Zn7Ga12Al (R-3, #148) by r2SCAN meta-GGA → Im ε_inter at ħω = 0.5 eV 241, Im ε_inter at ħω = 0.75 eV 147, Im ε_inter at ħω = 1 eV 94, Im ε_inter at ħω = 1.25 eV 70, Im ε_inter at ħω = 1.5 eV 53, Im ε_inter at ħω = 2 eV 29
Pt2TeS6 (P-31m, #162) by r2SCAN+rVV10 → Im ε_inter at ħω = 0.5 eV 0.43, Im ε_inter at ħω = 0.75 eV 7.6, Im ε_inter at ħω = 1 eV 8.6, Im ε_inter at ħω = 1.25 eV 5.9, Im ε_inter at ħω = 1.5 eV 7.1, Im ε_inter at ħω = 2 eV 9.3
Y2Pd4GaSn3 (P-4m2, #115) by r2SCAN meta-GGA → Im ε_inter at ħω = 0.5 eV 64, Im ε_inter at ħω = 0.75 eV 40, Im ε_inter at ħω = 1 eV 27, Im ε_inter at ħω = 1.25 eV 18, Im ε_inter at ħω = 1.5 eV 14, Im ε_inter at ħω = 2 eV 10
MoRu (C2/m, #12) by r2SCAN meta-GGA → Im ε_inter at ħω = 0.5 eV 137, Im ε_inter at ħω = 0.75 eV 98, Im ε_inter at ħω = 1 eV 75, Im ε_inter at ħω = 1.25 eV 56, Im ε_inter at ħω = 1.5 eV 47, Im ε_inter at ħω = 2 eV 41
La3Rh2IrSn3 (P-62m, #189) by r2SCAN meta-GGA → Im ε_inter at ħω = 0.5 eV 42, Im ε_inter at ħω = 0.75 eV 22, Im ε_inter at ħω = 1 eV 17, Im ε_inter at ħω = 1.25 eV 16, Im ε_inter at ħω = 1.5 eV 17, Im ε_inter at ħω = 2 eV 17
YSi3 (Cmcm, #63) by r2SCAN meta-GGA → Im ε_inter at ħω = 0.5 eV 51, Im ε_inter at ħω = 0.75 eV 40, Im ε_inter at ħω = 1 eV 28, Im ε_inter at ħω = 1.25 eV 26, Im ε_inter at ħω = 1.5 eV 27, Im ε_inter at ħω = 2 eV 21
MgSc3Zr2N6 (C2/m, #12) by r2SCAN meta-GGA → Im ε_inter at ħω = 0.5 eV 1.9, Im ε_inter at ħω = 0.75 eV 2.5, Im ε_inter at ħω = 1 eV 0.97, Im ε_inter at ħω = 1.25 eV 0.23, Im ε_inter at ħω = 1.5 eV 0.18, Im ε_inter at ħω = 2 eV 0.22
TaCr3Ga2C2 (P3m1, #156) by r2SCAN meta-GGA → Im ε_inter at ħω = 3 eV 15, Im ε_inter at ħω = 5 eV 14
Y8P3Te3Se (R-3m, #166) by r2SCAN+rVV10 → Im ε_inter at ħω = 3 eV 6.0, Im ε_inter at ħω = 5 eV 8.5
Mg4CuAu5 (P4/mmm, #123) by r2SCAN meta-GGA → Im ε_inter at ħω = 3 eV 4.1, Im ε_inter at ħω = 5 eV 3.0
Pt4Cu3Sb (I4/mmm) by r2SCAN meta-GGA → Im ε_inter at ħω = 3 eV 13, Im ε_inter at ħω = 5 eV 6.5
TiCuSiAs (P4/nmm, #129) by r2SCAN meta-GGA → Im ε_inter at ħω = 3 eV 17, Im ε_inter at ħω = 5 eV 13
Hf2FeAg (P4/mmm, #123) by r2SCAN meta-GGA → Im ε_inter at ħω = 3 eV 12, Im ε_inter at ħω = 5 eV 9.3
CuAuSb2 (Amm2, #38) by r2SCAN meta-GGA → Im ε_inter at ħω = 3 eV 8.9, Im ε_inter at ħω = 5 eV 7.7
Ti2WGa2 (P4/mbm, #127) by r2SCAN meta-GGA → Im ε_inter at ħω = 3 eV 18, Im ε_inter at ħω = 5 eV 8.2
Sr2BiPoO6 (P21/c) by r2SCAN meta-GGA → Im ε_inter at ħω = 0.5 eV 0.12, Im ε_inter at ħω = 0.75 eV 0.24, Im ε_inter at ħω = 1 eV 0.18, Im ε_inter at ħω = 1.25 eV 0.17, Im ε_inter at ħω = 1.5 eV 0.16, Im ε_inter at ħω = 2 eV 0.13
LaMg16Al12 (I-43m, #217) by r2SCAN meta-GGA → Im ε_inter at ħω = 0.5 eV 146, Im ε_inter at ħω = 0.75 eV 78, Im ε_inter at ħω = 1 eV 62, Im ε_inter at ħω = 1.25 eV 68, Im ε_inter at ħω = 1.5 eV 56, Im ε_inter at ħω = 2 eV 26
Y3Ag5Zn6 (Immm, #71) by r2SCAN meta-GGA → Im ε_inter at ħω = 0.5 eV 109, Im ε_inter at ħω = 0.75 eV 59, Im ε_inter at ħω = 1 eV 47, Im ε_inter at ħω = 1.25 eV 35, Im ε_inter at ħω = 1.5 eV 23, Im ε_inter at ħω = 2 eV 13
PtCu4Au4 (I4/mmm, #139) by r2SCAN meta-GGA → Im ε_inter at ħω = 0.5 eV 60, Im ε_inter at ħω = 0.75 eV 43, Im ε_inter at ħω = 1 eV 45, Im ε_inter at ħω = 1.25 eV 26, Im ε_inter at ħω = 1.5 eV 18, Im ε_inter at ħω = 2 eV 13
Ta4GaP (P4/mcc) by r2SCAN meta-GGA → Im ε_inter at ħω = 0.5 eV 67, Im ε_inter at ħω = 0.75 eV 48, Im ε_inter at ħω = 1 eV 33, Im ε_inter at ħω = 1.25 eV 28, Im ε_inter at ħω = 1.5 eV 27, Im ε_inter at ħω = 2 eV 27
TaPt8Zn2 (C2/m, #12) by r2SCAN meta-GGA → Im ε_inter at ħω = 3 eV 20, Im ε_inter at ħω = 5 eV 7.0
AgZn (Cmmm, #65) by r2SCAN meta-GGA → Im ε_inter at ħω = 3 eV 8.5, Im ε_inter at ħω = 5 eV 3.3
La2NiAl7 (I4_1md, #109) by r2SCAN meta-GGA → Im ε_inter at ħω = 0.5 eV 79, Im ε_inter at ħω = 0.75 eV 49, Im ε_inter at ħω = 1 eV 45, Im ε_inter at ħω = 1.25 eV 37, Im ε_inter at ħω = 1.5 eV 33, Im ε_inter at ħω = 2 eV 25
Zr8Bi (I4/mmm) by r2SCAN meta-GGA → Im ε_inter at ħω = 3 eV 16, Im ε_inter at ħω = 5 eV 8.0
YPd4In (F-43m, #216) by r2SCAN meta-GGA → Im ε_inter at ħω = 0.5 eV 46, Im ε_inter at ħω = 0.75 eV 79, Im ε_inter at ħω = 1 eV 52, Im ε_inter at ħω = 1.25 eV 37, Im ε_inter at ħω = 1.5 eV 27, Im ε_inter at ħω = 2 eV 21
ZrTiRh2 (P4/mmm, #123) by r2SCAN meta-GGA → Im ε_inter at ħω = 0.5 eV 42, Im ε_inter at ħω = 0.75 eV 35, Im ε_inter at ħω = 1 eV 41, Im ε_inter at ħω = 1.25 eV 43, Im ε_inter at ħω = 1.5 eV 30, Im ε_inter at ħω = 2 eV 21
Y6PTe5 (C2/m) by r2SCAN+rVV10 → Im ε_inter at ħω = 0.5 eV 38, Im ε_inter at ħω = 0.75 eV 30, Im ε_inter at ħω = 1 eV 25, Im ε_inter at ħω = 1.25 eV 19, Im ε_inter at ħω = 1.5 eV 9.1, Im ε_inter at ħω = 2 eV 4.5
ZrIrZn (Cmcm, #63) by r2SCAN meta-GGA → Im ε_inter at ħω = 3 eV 14, Im ε_inter at ħω = 5 eV 10
Sr2Tc2Ge2N (C2/m) by r2SCAN meta-GGA → Im ε_inter at ħω = 3 eV 12, Im ε_inter at ħω = 5 eV 4.9
Hf2TaNbC4 (P2/m) by r2SCAN meta-GGA → Im ε_inter at ħω = 3 eV 11, Im ε_inter at ħω = 5 eV 15
TiMnAl2 (P4/mmm, #123) by r2SCAN meta-GGA → Im ε_inter at ħω = 0.5 eV 43, Im ε_inter at ħω = 0.75 eV 42, Im ε_inter at ħω = 1 eV 31, Im ε_inter at ħω = 1.25 eV 23, Im ε_inter at ħω = 1.5 eV 19, Im ε_inter at ħω = 2 eV 15
Pt2NiAl (Fm-3m, #225) by r2SCAN meta-GGA → Im ε_inter at ħω = 0.5 eV 64, Im ε_inter at ħω = 0.75 eV 48, Im ε_inter at ħω = 1 eV 33, Im ε_inter at ħω = 1.25 eV 21, Im ε_inter at ħω = 1.5 eV 16, Im ε_inter at ħω = 2 eV 11